Calculated properties

HfWPd₂Si₂ (Pmn2₁)
functional: DFT-PBEsol
volume of the conventional unit cell (12 atoms): 178.2 Å³

GdY2Mg3Ru2Pt (Amm2)
functional: DFT (r2SCAN)
conventional cell volume: 371.7 Å³
number of atoms in the cell: 18

Na₂Li₂SSe (P4mm)
functional: DFT-PBEsol
volume of the conventional unit cell: 110.4 Å³
number of formula units Z: 1
volume per atom: 18.39 Å³

Y₂MnSe₄ (Fd3̄m)
functional: r²SCAN+U
volume of the conventional unit cell (Z = 8): 1567 Å³

AgTiF₅ (Immm)
functional: DFT (r2SCAN)
unit-cell volume: 220.6 Å³
number of atoms in the cell: 14

Ir₄Si (Cmmm)
functional: DFT (r2SCAN)
unit cell volume (Z = 2): 146.1 Å³
volume per atom: 14.61 Å³

KHf₂N₃ (P3̄m1)
functional: DFT (r2SCAN)
unit cell volume: 83.16 Å³
number of formula units Z: 1
volume per atom: 13.86 Å³

Pb2HfRuO6 (P4/mmm)
functional: DFT-PBE
volume of the conventional unit cell (Z = 1): 136.0 Å³
volume per atom: 13.60 Å³

GdPd3 (Pm-3m)
functional: LAK
conventional cell volume: 75.12 Å³
number of atoms in the cell: 4
volume per atom: 18.78 Å³

V₇Tc₇Ni₃Al₄B₁₄ (Amm2)
functional: DFT (r2SCAN)
cell volume: 694.4 Å³
number of formula units Z: 2

NbRh (Pmma)
functional: DFT (r2SCAN)
volume of the unit cell (12 atoms): 187.7 Å³

IrPtGeSi (P21/m)
functional: DFT-PBEsol
volume of the unit cell: 121.5 Å³
number of atoms in the cell: 8